* tetragonal Fe4Ni2GeSi (space group P-4m2, tetragonal): r2SCAN permittivity at 633 nm (ε1) -0.66, permittivity at 633 nm (ε2) 20
* tetragonal Ti2NiIr9 (space group P4/mmm, tetragonal): r2SCAN permittivity at 633 nm (ε1) -1.7, permittivity at 633 nm (ε2) 34
* trigonal Sr2Pd4InSn (space group P-3m1, trigonal): r2SCAN permittivity at 633 nm (ε1) -3.2, permittivity at 633 nm (ε2) 6.2
* tetragonal La2Ni3CuSn4 (space group P-4m2, tetragonal): r2SCAN permittivity at 633 nm (ε1) 2.1, permittivity at 633 nm (ε2) 13
* cubic ZrCoZnAl (space group F-43m, cubic): r2SCAN permittivity at 633 nm (ε1) 6.6, permittivity at 633 nm (ε2) 20
* tetragonal HfNb3Mn4 (space group P4/mmm, tetragonal): r2SCAN permittivity at 633 nm (ε1) 18, permittivity at 633 nm (ε2) 39
* cubic AmPd2 (space group Fd-3m, cubic): r2SCAN permittivity at 633 nm (ε1) 0.84, permittivity at 633 nm (ε2) 24
* rhombohedral As8Te3 (space group R-3m, rhombohedral): r2SCAN+rVV10 permittivity at 633 nm (ε1) 4.5, permittivity at 633 nm (ε2) 44
* tetragonal LaCuZnSi2 (space group I-4m2, tetragonal): r2SCAN permittivity at 633 nm (ε1) 5.5, permittivity at 633 nm (ε2) 21
* cubic SrCu4F12 (space group Im-3, cubic): r2SCAN permittivity at 633 nm (ε1) 1.9, permittivity at 633 nm (ε2) 1.8
* monoclinic Sr5YS6 (space group C2/m, monoclinic): r2SCAN+rVV10 permittivity at 633 nm (ε1) 2.8, permittivity at 633 nm (ε2) 0.26
* tetragonal Ca2Au4InAl3 (space group P-4m2, tetragonal): r2SCAN permittivity at 633 nm (ε1) -11, permittivity at 633 nm (ε2) 16
* hexagonal Nb2VFe3 (space group P6_3/mmc, hexagonal): r2SCAN permittivity at 633 nm (ε1) -2.6, permittivity at 633 nm (ε2) 32
* pyrite-type nickel diphosphide: r2SCAN permittivity at 633 nm (ε1) 25, permittivity at 633 nm (ε2) 29
* monoclinic WRh2Pt2 (space group C2/m, monoclinic): r2SCAN permittivity at 633 nm (ε1) -2.1, permittivity at 633 nm (ε2) 45
* orthorhombic LaAg3Al2 (space group Cmcm, orthorhombic): r2SCAN permittivity at 633 nm (ε1) -3.0, permittivity at 633 nm (ε2) 19
* Ba2BiPtO6 (space group Fm-3m): r2SCAN permittivity at 633 nm (ε1) 5.9, permittivity at 633 nm (ε2) 2.3
* cubic VCrFeGe (space group F-43m, cubic): r2SCAN permittivity at 633 nm (ε1) 31, permittivity at 633 nm (ε2) 28
* monoclinic SrLaC4 (space group C2/m, monoclinic): r2SCAN permittivity at 633 nm (ε1) -0.53, permittivity at 633 nm (ε2) 0.61
* monoclinic Mg2Ni2Al (space group C2/c, monoclinic): r2SCAN permittivity at 633 nm (ε1) -7.2, permittivity at 633 nm (ε2) 17
* Cu5Zn (space group C2/m): r2SCAN permittivity at 633 nm (ε1) -13, permittivity at 633 nm (ε2) 4.9
* tetragonal Mg2Ni3IrSi4 (space group P-4m2, tetragonal): r2SCAN permittivity at 633 nm (ε1) -3.9, permittivity at 633 nm (ε2) 21
* cubic Y4FeGa12 (space group Im-3m, cubic): r2SCAN permittivity at 633 nm (ε1) -5.2, permittivity at 633 nm (ε2) 28
* tetragonal Y2Sc2Ga2O (space group I4/mmm, tetragonal): r2SCAN permittivity at 633 nm (ε1) -0.61, permittivity at 633 nm (ε2) 15